Task: estimate the r²SCAN result for Rb₂Si₂O₅ (space group No. 137).
Answer: unit-cell volume 651.6 Å³, number of atoms in the cell 36 and volume per atom 18.10 Å³

Task: estimate the r²SCAN result for Nb (space group No. 70).
Answer: cell volume 146.6 Å³ and number of atoms in the cell 8

Task: estimate the BEEF-vdW result for KBrF₂ (space group No. 194).
Answer: volume of the conventional unit cell (8 atoms) 207.6 Å³

Q: What does r²SCAN0 give for rhombohedral ScCuO₂?
A: The unit cell volume (hexagonal axes) is 151.5 Å³ and the number of formula units Z is 3.